Computed values

ordered Mg$_{0.25}$Zn$_{0.75}$Se [P$\bar{4}$3m], H interstitial ($\mathrm{H_{i}}$) by DD-RSH-CAM => charge-state transition level (+1/-1) referenced to the VBM 2.23 eV, charge-state transition level (+1/-1) under the CBM 1.10 eV
Ga$_2$TeS$_2$ [Cc], H interstitial ($\mathrm{H_{i}}$) by r2SCAN+rVV10 with HSE06 band edges => charge-state transition level (+1/-1) referenced to the VBM 1.55 eV, charge-state transition level (+1/-1) under the CBM 0.98 eV
Zr$_3$O$_3$N$_2$ [Cmcm], N-site vacancy ($\mathrm{V_{N}}$) by HSE => charge-state transition level (+3/+2) referenced to the VBM 1.69 eV, charge-state transition level (+3/+2) under the CBM 2.39 eV
BiSbTe$_3$ [R3m], Sb self-interstitial ($\mathrm{Sb_{i}}$) by HSE (remark: further charges may be stable) => charge-state transition level (+3/-1) referenced to the VBM 0.62 eV, charge-state transition level (+3/-1) under the CBM 0.02 eV